First-principles data

Compound, Space group, Functional, Result
rhombohedral NiMnLa2O6, R-3, rVV10, "volume of the unit cell (hexagonal axes, Z = 3) 359.3 Å³; volume per atom 11.98 Å³"
TiSiC2, P3m1, PBEsol, volume of the unit cell (12 atoms) 138.9 Å³
Li2AuNiO4, I-4m2, PW91, volume of the unit cell 159.9 Å³; number of formula units Z 2
SnGe8Si, Cm, r2SCAN, volume of the unit cell 472.0 Å³; number of formula units Z 2
GaCu4Mg3, I4/mmm, LDA, volume of the unit cell 224.9 Å³; number of atoms in the cell 16
SnTl2Cr5, F222, PBE, volume of the unit cell (64 atoms) 1184 Å³; volume per atom 18.50 Å³
Mn5Si3, P63/mcm, PBEsol, volume of the unit cell (Z = 2) 176.0 Å³; volume per atom 11.00 Å³
U3Si2C, P4/mbm, r2SCAN, volume of the unit cell (Z = 2) 238.2 Å³
SnCd4Te5, R-3m, HSE06, volume of the unit cell (hexagonal axes) 860.7 Å³; number of atoms in the cell 30
GaFe7N2, P4/mmm, PET-OMat-S (machine-learned potential), volume of the unit cell 108.1 Å³; number of atoms in the cell 10; volume per atom 10.81 Å³
ilmenite CdSnO3, R-3, PBEsol, volume of the unit cell (hexagonal axes) 389.3 Å³; number of atoms in the cell 30
ZnMg2Cd2Te5, R3m, PBEsol, "volume of the unit cell (hexagonal axes, 30 atoms) 978.2 Å³; volume per atom 32.61 Å³"